| crystal | space group | functional | result |
|---|---|---|---|
| RhNiFe | I4mm, No. 107 | DFT-r2SCAN | Fe atomic magnetic moment μ(Fe) 3.26 Bohr magnetons; Ni atomic magnetic moment μ(Ni) 0.99 Bohr magnetons; Rh atomic magnetic moment μ(Rh) 0.88 Bohr magnetons |
| Rb3LiMn2Br9 | P-3m1 | r²SCAN+U+rVV10 | Mn atomic magnetic moment μ(Mn) 4.30 Bohr magnetons |
| SrAg2RhF8 | P2/m | DFT-r2SCAN | Ag atomic magnetic moment μ(Ag) 0.20 Bohr magnetons; Rh atomic magnetic moment μ(Rh) 0.25 Bohr magnetons |
| Cs2Co3FeF12 | R-3m | r²SCAN+U | Co atomic magnetic moment μ(Co) 2.84 Bohr magnetons; Fe atomic magnetic moment μ(Fe) -4.07 Bohr magnetons |
| Pu3PaLi3S8 | R-3m, No. 166 | DFT-r2SCAN | Pa atomic magnetic moment μ(Pa) 0.67 Bohr magnetons; Pu atomic magnetic moment μ(Pu) 4.79 Bohr magnetons |
| ZrCuSrS3 | Cmcm, No. 63 | DFT-r2SCAN | Zr atomic magnetic moment μ(Zr) 0.24 Bohr magnetons |
| TiNbPt2 | P4/mmm | DFT-r2SCAN | Ti atomic magnetic moment μ(Ti) 0.61 Bohr magnetons |
| Ca2Fe(PO4)2·4H2O | P-1, No. 2 | r²SCAN+U | Fe atomic magnetic moment μ(Fe) 3.44 Bohr magnetons |
| UY2K3Se6 | C2/m, No. 12 | r²SCAN+rVV10 | U atomic magnetic moment μ(U) 2.70 Bohr magnetons |
| ScCoKCl6 | C2, No. 5 | r²SCAN+U+rVV10 | Co atomic magnetic moment μ(Co) 2.68 Bohr magnetons |
| Np8CrS17 | C2/m, No. 12 | DFT-r2SCAN | Cr atomic magnetic moment μ(Cr) 2.64 Bohr magnetons |
| MgIrCu | Imma | DFT-r2SCAN | Ir atomic magnetic moment μ(Ir) 0.32 Bohr magnetons |